DFT results

According to r2SCAN meta-GGA, Rb2CaSnO4 (space group No. 82) has an electron effective mass m* of 0.46 m_e. According to r²SCAN+rVV10 with HSE06 band edges, a MoTeS/SbI3 heterobilayer has a conduction band offset ΔE_c (positive if lower in the bottom layer) of -0.689 eV. At the r2SCAN meta-GGA level, LaCoAl (space group No. 12) shows an aluminum 3p occupation number per atom of 2.2 and an Al 3p-band center vs. E_F (occupied states) of -2.13 eV. At the r²SCAN+D3(BJ) level, neutral hydrogen in an interstitial position (H_i) in Sc3Si5 (space group No. 1) (32-atom cell) shows a density of states N(E) averaged over approximately E_F ± 0.4 eV of 0.266 states/eV per atom. At the r2SCAN meta-GGA level, Cr23C6 (space group No. 225) shows an interband contribution to ε_2 at 3 eV of 25 and an interband contribution to ε_2 at 5 eV of 10. According to r²SCAN+rVV10, LiAgTcBr6 (space group No. 163) has an E_hull of 16 meV atom⁻¹, an E_coh per atom of 3.06 eV per atom and a D_calc of 4.98 g/cc. At the HISS level, Co5Al7 (space group No. 38) (+3% shear strain between [100] and [010]) (remark: doubtful: the cells may be in different spin or electronic states, so their differences needn't come from the stated change) shows a total magnetic moment per atom of 0.51 μB per atom. At the r2SCAN meta-GGA level, TiMoAuAl (space group Pmmm) shows a NN Au–Al separation of 2.67 Å and a NN Ti–Mo separation of 2.67 Å. At the r2SCAN meta-GGA level, Ta2Nb2FePt (space group Cmmm) (2 + 2 superlattice) shows a D_calc of 13.33 g/cc, a ⟨d_NN⟩ of 2.605 Å, a unit cell dimension a of 8.671 Å, a b-axis length of 8.917 Å, a unit cell dimension c of 10.29 Å and an average distance from Fe to its 10 nearest neighbors of 2.616 Å. According to r2SCAN meta-GGA, Cr2TaO6 (space group No. 136) has a total magnetic moment per atom of 0.56 μB per atom. According to DFT (PBEsol), LaScCu2 (space group No. 123) (on the lattice of LaScZn2) (remark: without LO-TO splitting) has a highest optical phonon frequency at Γ of 179 cm⁻¹. At the DFT (PBEsol) level, Sr4PbSe5 (space group No. 87) (remark: doubtful: two programs disagree under PBEsol) shows an electron effective mass m* of 0.24 m_e.